Computed values

PET-OMAD-S (machine-learned potential) predicts that La₂WMoC₃ [Cm] has a cell volume V (Z = 2) of 227.0 Å³.

DFT (PBEsol) predicts that La2Ag5PtAl4 [Cmmm] has a cell volume V of 466.6 Å³ and a number of atoms in the cell of 24.

DFT-LDA gives GePb₂C₂Sn [P3m1] a cell volume V of 121.1 Å³ and a number of formula units Z of 1.

DFT (PBEsol) gives Nb₃Ni₄ [I4/mmm] a cell volume V (Z = 2) of 189.4 Å³ and a volume per atom of 13.53 Å³.

HISS predicts that K₂I₂BrCl [P1] has a cell volume V of 242.6 Å³, a number of formula units Z of 1 and a volume per atom of 40.44 Å³.

PBE+D3 predicts that GaAlP₂ [P4̄m2] has a cell volume V of 82.02 Å³ and a number of formula units Z of 1.

DFT (PBEsol) predicts that InSnBi [I4mm] has a cell volume V (Z = 2) of 165.6 Å³.

AM05 gives Zr2PtRu3Si4 [P-4m2] a cell volume V of 153.9 Å³, a number of atoms in the cell of 10 and a volume per atom of 15.39 Å³.

DFT (PBEsol) predicts that SrRh₂B₂ [Fddd] has a cell volume V of 595.3 Å³ and a number of formula units Z of 8.

DFT (PBEsol) predicts that BaPdS2O6 [C2/c] has a cell volume V (Z = 4) of 643.7 Å³.

DFT (r2SCAN) gives Pb₂MgS₃ [P3̄m1] a cell volume V (Z = 1) of 141.5 Å³.

DFT-LDA predicts that PdFe [Pm3̄m] (remark: not the ground state) has a cell volume V (Z = 1) of 26.05 Å³.

r2SCAN+rVV10 gives Ni2GaAs [Pmn21] a cell volume V (Z = 2) of 105.8 Å³ and a volume per atom of 13.23 Å³.

DFT (PBEsol) predicts that Ca₂PdSi [Amm2] has a cell volume V of 192.7 Å³ and a number of atoms in the cell of 8.

PET-OMat-S+D3(BJ) (machine-learned potential) gives Sr₂CaBr₆ [C2/m] a cell volume V of 606.5 Å³ and a number of formula units Z of 2.

DFT (r2SCAN) predicts that Sm₂Sn₂O₇ [Fd3̄m] has a cell volume V (Z = 8) of 1166 Å³.

rSCAN predicts that ordered Hf₀.₂₅Zr₀.₇₅O₂ [P4̄m2] has a cell volume V (12 atoms) of 134.0 Å³.

mBEEF gives Mg₄TaNbN₆ [C2] a cell volume V (24 atoms) of 246.4 Å³ and a volume per atom of 10.26 Å³.

r2SCAN+rVV10 predicts that CrMnO2F2 [Cmmm] has a cell volume V (Z = 2) of 125.6 Å³.

DFT-LDA predicts that HfRhBi [F4̄3m] has a cell volume V (12 atoms) of 250.1 Å³.

PET-OMat-S (machine-learned potential) gives Co₄Pd₈Ni₃Pt [R3m] a cell volume V (hexagonal axes, 48 atoms) of 651.2 Å³ and a volume per atom of 13.57 Å³.

DFT (r2SCAN) gives TiSi4C5 [I-4m2] a cell volume V of 217.6 Å³ and a number of formula units Z of 2.

PBE+U gives MgGd₂Pt₉ [R3m] a cell volume V (hexagonal axes) of 664.2 Å³ and a number of atoms in the cell of 36.

DFT (r2SCAN) gives Co₈Ga [I4/mmm] a cell volume V (18 atoms) of 199.8 Å³.

DFT (r2SCAN) predicts that ScFe₂GeC [Cmcm] has a cell volume V (Z = 4) of 261.2 Å³.

r2SCAN+U gives CdCoSnO4 [Imma] a cell volume V of 358.4 Å³, a number of atoms in the cell of 28 and a volume per atom of 12.80 Å³.

DFT (PBEsol) gives CaF₂ [Fm3̄m] a cell volume V (12 atoms) of 161.7 Å³.

DFT (PBEsol) gives stannite Cu₂ZnGeTe₄ a cell volume V (Z = 2) of 425.4 Å³.

DFT-LDA gives KAgF2 [R-3m] (remark: doubtful: it relaxed to a cell whose proportions differ from the given one's by over 8%) a cell volume V (hexagonal axes) of 223.6 Å³ and a number of atoms in the cell of 12.

DFT (r2SCAN) gives AuCuSb₂O₂Se₂ [P4̄m2] a cell volume V (Z = 1) of 137.5 Å³ and a volume per atom of 17.19 Å³.

DFT (PBEsol) predicts that TiCoGeSi₃ [C2] has a cell volume V (Z = 2) of 159.0 Å³.

DFT (r2SCAN) predicts that ordered In₀.₅Al₀.₅Bi [I4̄2d] has a cell volume V of 563.5 Å³ and a number of atoms in the cell of 16.